Calculated properties

According to PBE+D3(BJ), B₃P₂Sb in Imm2 has a volume of the conventional unit cell of 159.9 Å³ and a number of formula units Z of 2. According to r2SCAN+rVV10, C₇H₇CeN₂O₈ in P-1 has a cell volume of 503.0 Å³ and a number of atoms in the cell of 50. According to r2SCAN+rVV10, half-Heusler YPdSb in F-43m has a volume of the conventional unit cell of 280.8 Å³, a number of formula units Z of 4 and a volume per atom of 23.40 Å³. According to LDA, CuLaO₂ in C2/m has a volume of the conventional unit cell (Z = 2) of 138.2 Å³. At the PET-OMAD-S (machine-learned potential) level, Mg in I4/mmm shows a unit cell volume (2 atoms) of 44.83 Å³. At the PBEsol level, Y₄GeS₃ in R-3m shows a cell volume V (hexagonal axes) of 514.8 Å³, a number of atoms in the cell of 24 and a volume per atom of 21.45 Å³. According to r2SCANh, NbTi₂Ag₂LaO₉ in Fmmm has a cell volume V (120 atoms) of 1409 Å³. According to r2SCAN+rVV10, AgLuS₂ in I4₁/amd has a unit-cell volume (16 atoms) of 329.8 Å³ and a volume per atom of 20.61 Å³. At the PET-OMat-S (machine-learned potential) level, FeK₃F₆ in Fm-3m shows a conventional cell volume of 711.3 Å³, a number of formula units Z of 4 and a volume per atom of 17.78 Å³. At the r2SCAN+rVV10 level, TaO₆C₂ in C2/m shows a conventional cell volume (Z = 2) of 232.0 Å³ and a volume per atom of 12.89 Å³. At the PBE+D3(BJ) level, SbB₂As₃ in P-6m2 shows a unit cell volume of 249.3 Å³ and a number of atoms in the cell of 12. At the PET-OMat-S (machine-learned potential) level, NpN in P6₃mc shows a volume of the conventional unit cell (4 atoms) of 72.98 Å³ and a volume per atom of 18.24 Å³. According to HSE03, WLa₂ in I4/mmm has a unit cell volume of 181.2 Å³ and a number of atoms in the cell of 6. At the LDA level, GeSeO in P31 shows a cell volume of 178.8 Å³ and a number of formula units Z of 3. According to r2SCAN, Mg₁₁Bi₂Ba₂Tl₂F₃₄ in P-1 has a volume of the unit cell (Z = 1) of 673.2 Å³. At the HSE06 level, alpha-SnSe in Pnma shows a unit cell volume (Z = 4) of 222.7 Å³. According to r2SCAN+SOC, GaAg₃Mg₄ in P4/mmm has a unit cell volume (Z = 1) of 145.2 Å³. At the r2SCAN level, NaCsSiO₃ in R3m shows a volume of the unit cell (hexagonal axes) of 1118 Å³ and a number of atoms in the cell of 54. According to r2SCAN+U, CrFeAc₂O₆ in R-3 has a unit cell volume (hexagonal axes, 30 atoms) of 375.3 Å³ and a volume per atom of 12.51 Å³. According to r2SCAN, Al₁₀MgO₁₆ in R3m has a cell volume V (hexagonal axes) of 752.5 Å³, a number of formula units Z of 3 and a volume per atom of 9.290 Å³. According to r2SCAN, TlPd₆Hf in P-6m2 has a volume of the conventional unit cell (Z = 1) of 129.4 Å³. According to r2SCAN, Au₄Pd₂V₅ in I4/mmm has a cell volume V of 343.2 Å³ and a number of formula units Z of 2. According to r2SCAN, CaCu5-type LaNi5 in P6/mmm has a unit cell volume of 83.88 Å³ and a number of atoms in the cell of 6. According to rigid-ion Morse (force field), LiNbO3-type ZnTiO3 in R3c has a volume of the conventional unit cell (hexagonal axes) of 303.5 Å³ and a number of atoms in the cell of 30. According to optPBE-vdW, HgB₂Si₈N₈ in P-3m1 has a unit-cell volume (Z = 1) of 379.2 Å³. At the PET-MAD-S 1.6 (machine-learned potential) level, ZnAg₂SiS₂Te₂ in Cm shows a conventional cell volume of 794.7 Å³ and a number of atoms in the cell of 32. According to r2SCAN, Tc₂Tm₂O₇ in Fd-3m has a unit cell volume of 1038 Å³ and a number of atoms in the cell of 88. At the GFN1-xTB (tight binding) level, In₂AsP in P-4m2 shows a unit-cell volume of 109.0 Å³ and a number of atoms in the cell of 4. At the HSE06+D3(BJ) level, AlSeH in P1 shows a unit cell volume (6 atoms) of 122.8 Å³. At the r2SCAN level, ZrHf in P-6m2 shows a unit-cell volume (6 atoms) of 135.0 Å³. At the PBEsol level, CrHf₂ in C2/m shows a volume of the unit cell (Z = 4) of 213.9 Å³. At the PET-OMat-S (machine-learned potential) level, Cu₂Ni₃Co in P-3m1 shows a unit cell volume (Z = 2) of 133.3 Å³.